GaSc2Au [Fm-3m, No. 225]
functional: r2SCAN meta-GGA
energy of formation: -0.77 eV/atom